compound	space group	functional	remark	total spin moment per formula unit [μB]
trigonal CoAu$_2$CuIn$_2$	P3m1, No. 156	r2SCAN	another spin order may be lower	1.70
tetragonal Zr$_4$RhAs	I422, No. 97	r2SCAN	-	0.00
monoclinic Rb$_3$GeO$_3$	C2/m, No. 12	r2SCAN	-	0.00
tetragonal Tl$_2$FeGeTe$_4$	I$\bar{4}$2m, No. 121	PBE	another spin order may be lower	4.00
hexagonal SrCd$_2$	P6/mmm, No. 191	r2SCAN	-	0.00
TiSe3	P21/m	r2SCAN+rVV10	-	0.00
orthorhombic TaMnIrNi	Pmmm, No. 47	optB86b-vdW	another spin order may be lower	2.47
trigonal V$_2$MnS$_4$Se$_2$	P3m1, No. 156	rev-vdW-DF2	another spin order may be lower	2.25
triclinic GeV$_2$Se$_5$	P$\bar{1}$, No. 2	r2SCAN+rVV10	-	4.0
monoclinic NbSbSe$_4$	P2$_1$/m, No. 11	r2SCAN+rVV10	-	0.00
RbAgVTe3	P21/m	r2SCAN+rVV10	-	0.00
monoclinic BiPtRhIrO$_6$	C2, No. 5	r2SCAN	-	0.00
Ti3Mn2Si3	P63/mcm	r2SCAN	-	3.37
ErTaO4	C2/c	r2SCAN	4f moments left out	0.00
Cs3Mg2F7	I4/mmm	r2SCAN	-	0.00
orthorhombic Co$_7$Rh	Imm2, No. 44	PBEsol	another spin order may be lower	11.77
orthorhombic HoScPd	Pnma, No. 62	r2SCAN	4f moments left out	0.00
Ce2CdN2Te2	P42/nmc	r2SCAN+rVV10	-	0.00
FePdNi4	F-43m	PBEsol+SOC	doubtful; another spin order may be lower	5.30
cubic Hf$_4$Ru$_7$As$_6$	Im$\bar{3}$m, No. 229	r2SCAN	-	0.00
tetragonal HgTl$_2$	I4/mmm, No. 139	r2SCAN+rVV10	-	0.00
tetragonal MnFe$_2$O$_2$F$_4$	P4$_2$/mnm, No. 136	r2SCAN+U+rVV10	-	0.00
TlTbZnTe3	Cmcm	r2SCANh	4f moments left out	0.00
spinel CuRh$_2$S$_4$	Fd$\bar{3}$m, No. 227	rVV10	-	0.00